[r2SCAN meta-GGA] FeScO3 (space group R32): net magnetic moment = 0.00 μB/formula unit
[r²SCAN+rVV10] Co2B2O3Se3 (space group P1): net magnetic moment = 0.05 μB/formula unit
[r²SCAN+rVV10] KSnF5 (space group P4/mmm): net magnetic moment = 0.00 μB/formula unit
[r2SCAN meta-GGA] Li2Cd2Ti (space group P4/m) (remark: another spin order may be lower): net magnetic moment = 1.90 μB/formula unit
[r2SCAN meta-GGA] Co2Ti9N2I5 (space group P-4m2) (remark: the magnetic order is undecided): net magnetic moment = 6.45 μB/formula unit
[r²SCAN+U] KVCl2F (space group P4/mmm): net magnetic moment = 0.00 μB/formula unit
[HSE06 hybrid DFT] NiPSe3 (space group R-3) (remark: not the ground state): net magnetic moment = 2.0 μB/formula unit
[r²SCAN+rVV10] BaSrPrNbO6 (space group P21) (remark: 4f moments left out): net magnetic moment = 0.00 μB/formula unit
[DFT (PBE)] ZrTiFe4 (space group P-3m1): net magnetic moment = 5.77 μB/formula unit
[BEEF-vdW] GdCo3B2 (space group P6/mmm) (remark: other calculations of this phase find no net moment): net magnetic moment = 6.96 μB/formula unit
[r2SCAN meta-GGA] Li2Ba2Ir2O9 (space group P-3m1): net magnetic moment = 0.00 μB/formula unit
[HSE06 hybrid DFT] HgInF5 (space group Pmmm): net magnetic moment = 0.00 μB/formula unit
[r²SCAN+U] MnAl2O4 spinel (space group Fd-3m): net magnetic moment = 0.00 μB/formula unit
[SOGGA] L10 CoPt (space group P4/mmm): net magnetic moment = 2.17 μB/formula unit
[r²SCAN+rVV10] Nb3Se5Br7 (space group P21/m): net magnetic moment = 0.00 μB/formula unit
[DFT (PBEsol)] Sc2ZrTiAg8 (space group I4/mmm) (remark: another spin order may be lower): net magnetic moment = 1.0 μB/formula unit
[r2SCAN meta-GGA] Sr2Pd2In (space group C2/c): net magnetic moment = 0.00 μB/formula unit
[r2SCAN meta-GGA] NaIrF6 (space group R-3) (remark: other calculations of this phase find no net moment): net magnetic moment = 2.0 μB/formula unit
[r²SCAN+rVV10] Hf2CoNi6 (space group C2/m): net magnetic moment = 2.30 μB/formula unit
[r2SCAN meta-GGA] CoGa2O4 (space group Imma) (remark: in its own antiferromagnetic order): net magnetic moment = 0.00 μB/formula unit
[r2SCAN meta-GGA] Rh2BeSi (space group P21): net magnetic moment = 0.00 μB/formula unit
[r2SCAN meta-GGA] Zn(OH)F (space group Cc): net magnetic moment = 0.00 μB/formula unit
[r2SCAN meta-GGA] Zr2Zn3Al (space group Pmm2): net magnetic moment = 0.00 μB/formula unit
[r2SCAN meta-GGA] Rh8Zn5B4 (space group Cmmm): net magnetic moment = 0.00 μB/formula unit